First-principles data

r2SCAN+rVV10 gives CaAgSb (P63/mmc) a bulk modulus K of 54 GPa.

r2SCAN predicts that tetragonal MnNbLaGe₂ (I4̄m2) has a Mn 3d PDOS per atom integrated over occupied states of 5.5, a DOS-weighted average of E − EF over occupied Mn 3d states of -2.70 eV, a Ge 4s PDOS per atom integrated over occupied states of 1.3, a DOS-weighted average of E − EF over occupied Ge 4s states of -8.78 eV, a Ge 4p PDOS per atom integrated over occupied states of 3.0 and a DOS-weighted average of E − EF over occupied Ge 4p states of -2.68 eV.

r2SCAN gives orthorhombic BiTi₃ (Cmcm) a Ti 3d PDOS per atom integrated over occupied states of 3.0, a DOS-weighted average of E − EF over occupied Ti 3d states of -1.29 eV, a Bi 6s PDOS per atom integrated over occupied states of 1.6, a DOS-weighted average of E − EF over occupied Bi 6s states of -12.17 eV, a Bi 6p PDOS per atom integrated over occupied states of 3.8 and a DOS-weighted average of E − EF over occupied Bi 6p states of -4.03 eV.

PBEsol gives Co substituting for Pd in MgTiPdIn (P4mm) (12.5% Co) a near-Fermi-level density of states (DOS, window half-width ≈ 0.4 eV) of 0.756 states/eV per atom.